When La6 Si1 Sn2 (Amm2, no. 38) is calculated with DFT (r2SCAN), the volumetric mass density is 6.30 g/cm3.
We ran DFT (r2SCAN) on Hg1 Nb1 Ti2 (P4/mmm, no. 123) and found that its volumetric mass density is 8.93 g/cm3, its formation energy ΔEcp relative to the most competing phases is 13 meV atom⁻¹, its cohesive energy is 4.16 eV/atom and its density of states at the Fermi energy is 1.05 per eV per atom.
When Ti2VFe (Fm-3m) is calculated with DFT (PBEsol), the volumetric mass density is 6.20 g/cm3, the formation energy ΔEcp relative to the most competing phases is 121 meV atom⁻¹ and the density of states at the Fermi energy is 0.98 per eV per atom.
We ran r²SCAN+rVV10 on Cs2Au3 (R-3m) and found that its volumetric mass density is 8.63 g/cm3, its formation energy ΔEcp relative to the most competing phases is 89 meV atom⁻¹, its cohesive energy is 2.80 eV/atom and its density of states at the Fermi energy is 0.39 per eV per atom.
We ran DFT (r2SCAN) on In3Ga2N5 (Imm2) and found that its volumetric mass density is 6.675 g/cm3, its avg. NN distance rNN is 2.015 Å, its length of lattice vector a is 3.374 Å, its unit cell dimension b is 16.93 Å, its length of lattice vector c is 4.824 Å and its N-site bond length averaged over the 4 nearest neighbours is 2.080 Å.
When Fe3PtN (Pm-3m) is measured, a = 3.857 Å (cubic, 293 K). We ran DFT (r2SCAN) on antiperovskite Fe3PtN and found that its volumetric mass density is 10.99 g/cm3, its avg. NN distance rNN is 2.083 Å, its length of lattice vector a is 3.847 Å and its Fe-site bond length averaged over the 2 nearest neighbours is 1.923 Å.
When Ba1 Pd2 Sn1 (Pnma, no. 62) is calculated with DFT (r2SCAN), the volumetric mass density is 7.94 g/cm3, the formation energy ΔEcp relative to the most competing phases is 30 meV atom⁻¹ and the density of states at the Fermi energy is 0.46 per eV per atom.
We ran r²SCAN+rVV10 on amorphous Ta74Ge17Ti9 oxide (remark: a learned potential made the glass) and found that its specific mass is 6.67 g/cm3.
We ran r²SCAN+rVV10 on amorphous Ge30P10Se60 (at.%) (remark: a learned potential made the glass) and found that its specific mass is 4.09 g/cm3.
When Fe3 Pd2 Rh1 (Cmmm, no. 65) is calculated with DFT (r2SCAN), the volumetric mass density is 9.81 g/cm3.
We ran DFT (r2SCAN) on Mg1 O12 Ti4 Zn3 (R3, no. 146) and found that its volumetric mass density is 4.90 g/cm3, its formation energy ΔEcp relative to the most competing phases is 35 meV atom⁻¹ and its cohesive energy is 5.72 eV/atom.
We ran DFT (r2SCAN) on Ru1 Si1 Y1 (P4/nmm, no. 129) and found that its volumetric mass density is 6.30 g/cm3, its formation energy ΔEcp relative to the most competing phases is -29 meV atom⁻¹, its cohesive energy is 5.91 eV/atom and its density of states at the Fermi energy is 0.58 per eV per atom.
We ran DFT (r2SCAN) on Ba2 Mg3 O5 (Pmmn, no. 59) and found that its volumetric mass density is 5.08 g/cm3, its formation energy ΔEcp relative to the most competing phases is 42 meV atom⁻¹ and its cohesive energy is 5.19 eV/atom.
When SnGeSe2 (R3m) is calculated with r²SCAN+rVV10, the volumetric mass density is 5.79 g/cm3, the formation energy ΔEcp relative to the most competing phases is 64 meV atom⁻¹ and the cohesive energy is 3.53 eV/atom.
We ran r²SCAN+U on Sr3CaMn2Ti2O12 (Cmm2) and found that its volumetric mass density is 5.14 g/cm3.
When amorphous Mn50B27Co12Ni11 is calculated with DFT (r2SCAN) (remark: a learned potential made the glass), the gravimetric density is 6.695 g/cm3, the mean coordination number is 11.755, the bond length (mean) is 2.471 Å and the formation energy E_f is -0.061 eV/atom.